DFT results

r2SCAN run on Ta2Be17 in R-3m, #166 finished: E_hull = 0.0 meV atom⁻¹, E_coh = 4.43 eV per atom, N(EF) = 0.19 per eV per atom, bare Sommerfeld coefficient = 8.4 mJ/(mol K²), crystal density = 5.14 g/cm3, ΔEf with SOC = -0.194 eV per atom; vs measured: density 5.1 g/cm³
r2SCAN+rVV10 run on Rb2IrBr5Cl in I4mm, #107 finished: E_hull = 3 meV atom⁻¹, E_coh = 3.18 eV per atom, N(EF) = 0.61 per eV per atom, bare Sommerfeld coefficient = 12.87 mJ/(mol K²), crystal density = 4.98 g/cm3, ΔEf with SOC = -1.202 eV per atom
r2SCAN run on Cu7ZnAl4 in P-1 finished: E_hull = 48 meV atom⁻¹, E_coh = 3.76 eV per atom, N(EF) = 0.18 per eV per atom, bare Sommerfeld coefficient = 5.2 mJ/(mol K²), crystal density = 6.78 g/cm3
r2SCAN run on CaAgIn in Pnma finished: E_hull = 0.0 meV atom⁻¹, E_coh = 2.91 eV per atom, N(EF) = 0.37 per eV per atom, bare Sommerfeld coefficient = 2.61 mJ/(mol K²), crystal density = 5.93 g/cm3
r2SCAN+rVV10 run on GeTe (germanium telluride) in R-3m, #166 finished: E_hull = 0.0 meV atom⁻¹, E_coh = 3.35 eV per atom, N(EF) = 0.03 per eV per atom, bare Sommerfeld coefficient = 0.16 mJ/(mol K²), crystal density = 5.84 g/cm3, ΔEf with SOC = -0.061 eV per atom; vs measured: GeTe (R3m): cohesive energy 589 kJ/mol, or 3.05 eV per atom (heats of formation), Sommerfeld coefficient 1.32 mJ/(mol K²) (low-temperature calorimetry), density 6.14 g/cm³, formation enthalpy -7.8 kcal/mol (298 K)
r2SCAN+rVV10 run on Cs3InU3S8 in R-3m, #166 finished: E_hull = 45 meV atom⁻¹, E_coh = 4.77 eV per atom, N(EF) = 0.30 per eV per atom, bare Sommerfeld coefficient = 10.5 mJ/(mol K²), crystal density = 5.33 g/cm3, ΔEf with SOC = -1.593 eV per atom
r2SCAN run on Zr5AgBi3 in P63/mcm, #193 finished: E_hull = 0.0 meV atom⁻¹, E_coh = 4.67 eV per atom, N(EF) = 0.46 per eV per atom, bare Sommerfeld coefficient = 9.72 mJ/(mol K²), crystal density = 9.74 g/cm3, ΔEf with SOC = -0.396 eV per atom
r2SCAN run on Sc3Ni4Sn2Si2 in Immm, #71 finished: E_hull = 38 meV atom⁻¹, E_coh = 4.92 eV per atom, N(EF) = 0.43 per eV per atom, bare Sommerfeld coefficient = 11.2 mJ/(mol K²), crystal density = 6.30 g/cm3, ΔEf with SOC = -0.686 eV per atom
r2SCAN run on ScPt9In2 in P4/mmm, #123 finished: E_hull = 1 meV atom⁻¹, E_coh = 5.67 eV per atom, N(EF) = 0.72 per eV per atom, bare Sommerfeld coefficient = 20.3 mJ/(mol K²), crystal density = 17.53 g/cm3, ΔEf with SOC = -0.638 eV per atom
r2SCAN run on Y2NiZn3 in Pmm2 finished: E_hull = 36 meV atom⁻¹, E_coh = 3.29 eV per atom, N(EF) = 0.70 per eV per atom, bare Sommerfeld coefficient = 9.84 mJ/(mol K²), crystal density = 6.23 g/cm3
r2SCAN run on CoTi3S6 in P6322, #182 finished: E_hull = 85 meV atom⁻¹, E_coh = 4.97 eV per atom, N(EF) = 0.38 per eV per atom, bare Sommerfeld coefficient = 9.0 mJ/(mol K²), crystal density = 3.80 g/cm3; vs measured: Co0.3333TiS2 (alloy): Sommerfeld coefficient 30 mJ/(mol K²)
r2SCAN run on La7Ni16 in I-42m, #121 finished: E_hull = 0.0 meV atom⁻¹, E_coh = 4.71 eV per atom, N(EF) = 0.56 per eV per atom, bare Sommerfeld coefficient = 30.4 mJ/(mol K²), crystal density = 8.36 g/cm3
r2SCAN run on KPa2S3 in P63/mmc, #194 finished: E_hull = 0.0 meV atom⁻¹, E_coh = 5.54 eV per atom, N(EF) = 0.53 per eV per atom, bare Sommerfeld coefficient = 7.56 mJ/(mol K²), crystal density = 6.89 g/cm3, ΔEf with SOC = -1.810 eV per atom
r2SCAN run on Er5Pt3 in P63/mcm, #193 (remark: 4f levels left out) finished: E_hull = 33 meV atom⁻¹, N(EF) = 0.81 per eV per atom, bare Sommerfeld coefficient = 15.28 mJ/(mol K²), crystal density = 12.97 g/cm3, ΔEf with SOC = -1.132 eV per atom
r2SCAN run on ScCoIr2B in P4/mmm finished: E_hull = 92 meV atom⁻¹, E_coh = 6.47 eV per atom, N(EF) = 0.28 per eV per atom, bare Sommerfeld coefficient = 3.30 mJ/(mol K²), crystal density = 12.44 g/cm3, ΔEf with SOC = -0.608 eV per atom
r2SCAN run on Zr2Ti4Co3C3 in C2/c, #15 finished: E_hull = 120 meV atom⁻¹, E_coh = 6.18 eV per atom, N(EF) = 0.51 per eV per atom, bare Sommerfeld coefficient = 14.3 mJ/(mol K²), crystal density = 6.20 g/cm3
r2SCAN run on Zr3Co in I-42m, #121 finished: E_hull = 70 meV atom⁻¹, E_coh = 5.54 eV per atom, N(EF) = 1.07 per eV per atom, bare Sommerfeld coefficient = 10.08 mJ/(mol K²), crystal density = 7.07 g/cm3; vs measured: Zr3Co (PuBr3 (BRe3) type, Cmcm): density 7.07 g/cm³
r2SCAN run on Cu2AgAu9 in P4/mmm, #123 finished: E_hull = 14 meV atom⁻¹, E_coh = 3.49 eV per atom, N(EF) = 0.28 per eV per atom, bare Sommerfeld coefficient = 7.8 mJ/(mol K²), crystal density = 16.78 g/cm3, ΔEf with SOC = -0.038 eV per atom
r2SCAN run on ZrTiNi in Pnma finished: E_hull = 0.0 meV atom⁻¹, E_coh = 5.32 eV per atom, N(EF) = 0.82 per eV per atom, bare Sommerfeld coefficient = 5.79 mJ/(mol K²), crystal density = 6.50 g/cm3
r2SCAN run on ZrRh3In2 in P4/mmm, #123 finished: E_hull = 61 meV atom⁻¹, E_coh = 5.15 eV per atom, N(EF) = 0.41 per eV per atom, bare Sommerfeld coefficient = 5.76 mJ/(mol K²), crystal density = 10.31 g/cm3
r2SCAN run on YAgGa2 in Pnma, #62 finished: E_hull = 20 meV atom⁻¹, E_coh = 3.73 eV per atom, N(EF) = 0.09 per eV per atom, bare Sommerfeld coefficient = 0.88 mJ/(mol K²), crystal density = 7.31 g/cm3
r2SCAN run on Hf4MnGa3 in Pmm2, #25 finished: E_hull = 71 meV atom⁻¹, E_coh = 5.08 eV per atom, N(EF) = 0.59 per eV per atom, bare Sommerfeld coefficient = 11.12 mJ/(mol K²), crystal density = 11.04 g/cm3, ΔEf with SOC = -0.434 eV per atom
r2SCAN run on AuAl in Pnma finished: E_hull = 5 meV atom⁻¹, E_coh = 3.91 eV per atom, N(EF) = 0.23 per eV per atom, bare Sommerfeld coefficient = 1.10 mJ/(mol K²), crystal density = 10.77 g/cm3, ΔEf with SOC = -0.436 eV per atom; vs measured: AuAl (phase not stated): formation enthalpy -77.4 kJ/mol (assumed ordered); AuAl (monoclinic B31, P21/m): density 10.7 g/cm³
r2SCAN run on LaYRh6B4 in Pmmm, #47 finished: E_hull = 20 meV atom⁻¹, E_coh = 6.20 eV per atom, N(EF) = 0.41 per eV per atom, bare Sommerfeld coefficient = 11.5 mJ/(mol K²), crystal density = 9.20 g/cm3